Computed values

At the SevenNet-l3i5 (machine-learned potential) level, L21 InAu2Y shows a volume of the unit cell (16 atoms) of 344.7 Å³.

According to r²SCAN0, Ta2AlO6 (space group Cmmm) has a volume of the unit cell of 380.2 Å³, a number of atoms in the cell of 36 and a volume per atom of 10.56 Å³.

According to r²SCAN+rVV10, HgDy6Si2 (space group Immm) has a volume of the unit cell (36 atoms) of 914.4 Å³.

According to PET-OMat-S (machine-learned potential), PbIBr (space group P4/nmm) has a volume of the unit cell (6 atoms) of 229.2 Å³.